Computed values

MgNiFe4O8 (C2/m, #12) | r²SCAN+U | pressure derivative of the band gap -9.6 meV/GPa | computed band-gap deformation potential dE_g/d ln V 1.84 eV | slope of ln(magnetic moment) vs. ln(volume) 0.14 | bulk modulus B 191 GPa
Ba2Zn2(PO4)2(TeO3) (P2_1/c, #14) | DFT (r2SCAN) | average partial charge on barium by Bader partitioning 1.69 e | average partial charge on zinc by Bader partitioning 1.38 e | average partial charge on phosphorus by Bader partitioning 3.86 e | average partial charge on tellurium by Bader partitioning 2.33 e | average partial charge on oxygen by Bader partitioning -1.47 e
C12H15N3O4 (P1, #1) | r²SCAN + SOC | valence-band spin splitting 0.00 meV | conduction band spin-splitting energy 0.00 meV
KAlPH (P6_3mc, #186) | DFT (r2SCAN) | volume per atom 20.3 Å^3/atom
ordered SrPtGa0.5Al0.5 (Ibam, #72) | DFT (r2SCAN) | volume-normalised absorption cross-section of a small spherical particle in water over 400–700 nm 26 μm²/μm³ | volume-normalised absorption cross-section of a small spherical particle in water over 700–1350 nm 5.0 μm²/μm³
YNiBC(001) surface (P4/nmm, #129) | RPBE | DFT-RPBE adsorption energy E_ads of O -0.361 eV
CeAuCd (P-62m, #189) | DFT (r2SCAN) | bare conduction-electron plasma energy Ep 3.42 eV | lowest of the three principal unscreened plasma energies 3.08 eV | localised surface plasmon Q factor (−ε1/ε2) for 633 nm light 0.34 | solar absorptivity of the opaque material 41 % | visible light transmittance of a 10 nm film 31 % | mean imaginary part of the interband dielectric function from 800 to 2500 nm 33
ordered NbSeI0.5Br0.5 (Imm2, #44) | r²SCAN+rVV10 | unsigned quadrupole coupling constant (QCC) of Br 103 MHz | highest-frequency Br NQR line 51.4 MHz
Ba2BiSbO6 (R-3), holes | r²SCAN + SOC | maximum S²σ/τ at room temperature 27 ×10¹⁰ W/(m K² s) | maximum S²σ/τ at 600 K 51 ×10¹⁰ W/(m K² s) | maximum S²σ/τ at 900 K 67 ×10¹⁰ W/(m K² s)
Zn0.375Mg0.625Te/MgSe0.5625Te0.4375 on MgSe0.5625Te0.4375(001) | HSE06 + SOC | conduction band step from Zn0.375Mg0.625Te to MgSe0.5625Te0.4375 -0.275 eV | valence band step from MgSe0.5625Te0.4375 to Zn0.375Mg0.625Te 0.650 eV | computed Eg(Zn0.375Mg0.625Te) 2.525 eV | computed Eg(MgSe0.5625Te0.4375) 2.900 eV
Cs3Rb3MgF8 (R-3m, #166) | DFT (r2SCAN) | electron DOS mass mde 0.67 mₑ | Nc at room temperature 1.4e+19 per cm³ | gap to the next-higher conduction band 1.83 eV | hole effective mass 5.8 mₑ | effective hole mass for density of states calculations 11 mₑ | effective DOS Nv (T = 300 K) 9.4e+20 per cm³
SrHgAs (P-6m2, #187) | DFT (PBEsol) (remark: doubtful: the cell is unstable against strain in DFT) | elastic constant C11 54.10 GPa | elastic constant C12 82.50 GPa | elastic constant C13 18.67 GPa | elastic constant C33 65.06 GPa | elastic constant C44 22.51 GPa
CuBeCr4S8 (F-43m) | DFT (r2SCAN) | optical reflectivity R at 450 nm 36 % | optical reflectivity R at 550 nm 35 % | optical reflectivity R at 633 nm 32 % | optical reflectivity R at 650 nm 32 %
Ta5Se2 (I4/mmm, #139) | Eliashberg theory (on r²SCAN's linear response, with PBEsol's spin-orbit correction) | r2SCAN electronic specific heat coefficient γ, including any spin-orbit correction 20.84 mJ/(mol K²) | anisotropic Eliashberg Tc (r2SCAN, with any spin-orbit correction) 5.8 K | λe-ph 0.77 | r2SCAN-based isotropic Migdal–Eliashberg critical temperature corrected for spin-orbit interaction where applicable 4.4 K | r2SCAN pairing gap variation over the Fermi surface, with spin-orbit correction if any 74 % | r2SCAN London penetration depth λL in the clean limit, including any SOC correction 80 nm
Mg4CdTe5 (I-4) | r²SCAN+rVV10 | computed smallest valence-to-conduction band separation at the same k-point 2.67 eV
Mg4B6O13 (I-43m, #217) | DFT (r2SCAN) | ρ 2.94 g/cm³ | formation energy ΔEcp relative to the most competing phases 19 meV/atom | cohesive energy per atom 6.29 eV/atom
BaSr2PbF8 (I4/mmm, #139) | r²SCAN shifted to the HSE06 gap + SOC | threshold energy for direct absorption of 1 per micrometer 6.33 eV | computed absorption edge offset above Eg 0.11 eV | threshold energy for direct absorption of 10 per micrometer 6.33 eV | 589 nm absorption coefficient due to k-conserving transitions 0.00 per μm | limiting efficiency of a 0.5-micrometre-thick solar cell based on the direct absorption spectrum 0.0 %
Ti2O(PO4)2 (P-1, #2), Ga_Ti, site 2i at 0.14 0.38 0.31 | r²SCAN with HSE06 band edges (remark: further charges may be stable) | zero-phonon line for electron capture in charge state 0 3.12 eV | Franck–Condon shift for electron capture at charge 0 1.68 eV | mean phonon energy of the q → q − 1 electron-capture transition with q = 0 66 meV | HR factor S, lower limit (e⁻ capture, charge state 0) 25.5 | classical barrier for nonradiative electron capture in the 0 charge state 0.31 eV | emission maximum assuming radiative electron capture by a center of charge 0 1.44 eV
silicon yttrium oxynitride glass (Si0.73Y0.27O0.782N0.722) | r²SCAN+rVV10 (remark: a learned potential made the glass; this method failed its lab check; its conductivities tend to be low) | Allen-Feldman thermal conductivity at 600 K 1.11 W/(m·K)
Na2Ni(AsO4)(CO3) (P21/m) | r²SCAN+U | on-site magnetic moment m_Ni 1.25 μ_B
Ag3Cd4F12 (Im-3, #204) | DFT (r2SCAN) | E_f -1.98 eV/atom
ordered PbTe0.5Se0.25S0.25 (R-3m, #166), temperature: 300, bands: hse06, carriers: electrons, doping: 19 | r²SCAN's bands fitted to HSE06's (with spin-orbit coupling) | bandgap of the input band structure (HSE06 with SOC) 0.24 eV
Ce(HSO4)3 (P6_3, #173) | r²SCAN+U | on-site magnetic moment m_Ce 0.96 μ_B
HfRhP (P2_1/m, #11) | DFT (r2SCAN) | 5d orbital population per Hf atom (occupied states) 3.1 | normalized first moment of the occupied Hf 5d projected density of states about EF -3.58 eV | 4d orbital population per Rh atom (occupied states) 8.2 | normalized first moment of the occupied Rh 4d projected density of states about EF -3.48 eV | 3p orbital population per P atom (occupied states) 3.6 | normalized first moment of the occupied P 3p projected density of states about EF -5.39 eV
LiAc2HS3 (Immm, #71) | hybrid DFT (HSE06) | computed smallest valence-to-conduction band separation at the same k-point 2.93 eV | computed energy gap including spin-orbit interaction 1.99 eV | computed lowest direct bandgap including spin-orbit interaction 2.90 eV
Y4ScIn5 (P4/mmm) | DFT (r2SCAN) | plasma frequency ωp 3.30 eV | rms Fermi velocity ⟨v_F²⟩^(1/2) 4.91 ×10⁵ m/s | ρ0λ product 26.7 ×10⁻¹⁶ Ω m² | plasma frequency along the direction where it is lowest 2.52 eV | plasma frequency along the direction where it is highest 3.63 eV | resistivity scaling figure of merit ρλ for the best axis 22.5 ×10⁻¹⁶ Ω m²
jeppeite (K2Ti6O13) (C2/m), (20-1) surface, ending in K (out of KO) over O, O (out of KO) and Ti, from the bulk band edges | DFT (r2SCAN) | surface ionization energy 5.16 eV
La2Pd4AgAl3 (P-4m2) | DFT (r2SCAN) | color coordinate L* 80 | CIELAB a* 0.00 | CIELAB yellow-blue coordinate b* 10 | CIE 1976 a,b chroma 10
Pr2O3 (Ia-3, #206), at 600 K | DFT (r2SCAN) | frequency at 50% cumulative lattice thermal conductivity for 100 nm grains 54 cm-1 | frequency at 90% cumulative lattice thermal conductivity for 100 nm grains 131 cm-1
Sr2CaAg2Al7(01-12) surface (R-3m, #166), top layer AgAl2, then Sr | DFT (r2SCAN) | Δz of surface Ag (positive away from the slab center) -0.18 Å | Δz of surface Al (positive away from the slab center) -0.17 Å
K4BeP2 (R-3m, #166), conduction electrons | HSE06 + SOC | thermopower at room temperature for a doping level of 1e+18 cm⁻³ -346 uV/K | thermopower at room temperature for a doping level of 1e+19 cm⁻³ -162 uV/K | thermopower at room temperature for a doping level of 1e+20 cm⁻³ -45 uV/K
Sr11In3Ga4 (Fm-3m), (110) surface, ending in 2 In over 2 Sr and 4 Sr | DFT (r2SCAN) | directionally averaged tensile surface stress 0.4 N/m